Computed values

Task: estimate the DFT-r2SCAN result for PuRb3O4 [P2/c, monoclinic].
Answer: convex hull distance ΔE_hull 0.0 meV per atom, energy of cohesion 4.37 eV per atom, calculated density 5.89 g/cm3 and formation energy per atom including spin-orbit coupling -2.309 eV per atom

Task: estimate the r2SCAN+U result for FeTi4P6O24 [C2, monoclinic].
Answer: convex hull distance ΔE_hull 0.0 meV per atom and calculated density 3.05 g/cm3

Task: estimate the r2SCAN+rVV10 result for HfRb2Br4F2 [C2/m, monoclinic].
Answer: convex hull distance ΔE_hull 52 meV per atom, energy of cohesion 4.25 eV per atom, calculated density 4.68 g/cm3 and formation energy per atom including spin-orbit coupling -2.462 eV per atom

Q: What does r2SCAN+U+rVV10 give for V2O3F3 [Cm, monoclinic]?
A: The convex hull distance ΔE_hull is 77 meV per atom and the calculated density is 3.73 g/cm3.

Q: What does DFT-r2SCAN give for CdAl2B28 [P1]?
A: The convex hull distance ΔE_hull is 0.0 meV per atom, the energy of cohesion is 5.90 eV per atom and the calculated density is 3.17 g/cm3.

Q: What does r2SCAN+rVV10 give for C6H6N2O2 [P2_1/c, monoclinic]?
A: The convex hull distance ΔE_hull is 375 meV per atom, the energy of cohesion is 4.85 eV per atom and the calculated density is 1.55 g/cm3.

Task: estimate the r2SCAN+rVV10 result for GaKFr2Cl6 [Fm-3m, cubic].
Answer: convex hull distance ΔE_hull 10 meV per atom, calculated density 4.21 g/cm3 and formation energy per atom including spin-orbit coupling -1.996 eV per atom

Q: What does DFT-r2SCAN give for V4Yb3GdO16 [C222, orthorhombic]?
A: The convex hull distance ΔE_hull is 0.0 meV per atom, the energy of cohesion is 6.21 eV per atom, the calculated density is 6.01 g/cm3 and the formation energy per atom including spin-orbit coupling is -3.132 eV per atom.